InCa4Ge4 (C2/c) was studied in r2SCAN, where its elastic constant C44 equals 36.0 GPa, its elastic constant C55 equals 36.4 GPa, its elastic constant C66 equals 40.0 GPa, its elastic constant C15 equals 2.5 GPa, its elastic constant C25 equals -0.8 GPa and its elastic constant C35 equals 4.0 GPa.
Within r2SCAN+U, NiC2O4 (P21/c) is found to have an elastic constant C46 of 1.0 GPa.
Zn7Sr2 (R-3m) was studied in r2SCAN, where its elastic constant C11 equals 83.8 GPa, its elastic constant C12 equals 39.4 GPa, its elastic constant C13 equals 36.8 GPa, its elastic constant C33 equals 104 GPa, its elastic constant C44 equals 34.0 GPa and its elastic constant C14 equals -1.6 GPa.
Within r2SCAN, CoAu5 (P4/mmm) is found to have an elastic constant C11 of 206 GPa, an elastic constant C12 of 119 GPa, an elastic constant C13 of 138 GPa, an elastic constant C33 of 167 GPa, an elastic constant C44 of 27.9 GPa and an elastic constant C66 of 12.5 GPa.
Within r2SCAN, Bi2Pt3Se2 (I2_13) is found to have an elastic constant C11 of 111 GPa, an elastic constant C12 of 60.9 GPa and an elastic constant C44 of 9.8 GPa.
Within r2SCAN+rVV10, InSn2GeTe4 (P2/m) is found to have an elastic constant C46 of 18.0 GPa.
Within r2SCAN+rVV10, FeNbTe3 (P21/m) is found to have an elastic constant C46 of -4.7 GPa.
AuSb2F12 (P-1) was studied in r2SCAN+rVV10, where its elastic constant C24 equals 2.6 GPa, its elastic constant C25 equals -1.7 GPa, its elastic constant C26 equals -3.7 GPa, its elastic constant C34 equals 3.8 GPa, its elastic constant C35 equals -1.7 GPa and its elastic constant C36 equals -4.4 GPa.
Co2GeF8 (P-1) was studied in r2SCAN+U, where its elastic constant C11 equals 142 GPa, its elastic constant C12 equals 47.3 GPa, its elastic constant C13 equals 45.4 GPa, its elastic constant C22 equals 118 GPa, its elastic constant C23 equals 81.3 GPa and its elastic constant C33 equals 140 GPa.
TiFeZnLaO6 (Pc) was studied in r2SCAN+U, where its elastic constant C11 equals 282 GPa, its elastic constant C12 equals 95.2 GPa, its elastic constant C13 equals 127 GPa, its elastic constant C22 equals 124 GPa, its elastic constant C23 equals 133 GPa and its elastic constant C33 equals 271 GPa.
Bi3Ca8Sb3 (C2) was studied in r2SCAN+rVV10, where its elastic constant C11 equals 66.2 GPa, its elastic constant C12 equals 21.9 GPa, its elastic constant C13 equals 34.5 GPa, its elastic constant C22 equals 79.5 GPa, its elastic constant C23 equals 22.5 GPa and its elastic constant C33 equals 63.3 GPa.
Nb5SnSe8 (C2/m) was studied in r2SCAN, where its elastic constant C46 equals 7.6 GPa.
V2Si4O11 (P-1) was studied in r2SCAN+U, where its elastic constant C11 equals 231 GPa, its elastic constant C12 equals 39.1 GPa, its elastic constant C13 equals 58.9 GPa, its elastic constant C22 equals 149 GPa, its elastic constant C23 equals 46.2 GPa and its elastic constant C33 equals 223 GPa.
Ti3Ga2Sn (Cmmm) was studied in r2SCAN, where its elastic constant C44 equals 95.3 GPa, its elastic constant C55 equals 95.4 GPa and its elastic constant C66 equals 83.0 GPa.
SrLaMnTiO6 (P1) was studied in r2SCAN+U, where its elastic constant C45 equals -6.0 GPa, its elastic constant C46 equals -4.6 GPa and its elastic constant C56 equals -9.0 GPa.
Within r2SCAN, ScCuOTe (P4/nmm) is found to have an elastic constant C11 of 183 GPa, an elastic constant C12 of 50.0 GPa, an elastic constant C13 of 50.9 GPa, an elastic constant C33 of 140 GPa, an elastic constant C44 of 19.0 GPa and an elastic constant C66 of 43.7 GPa.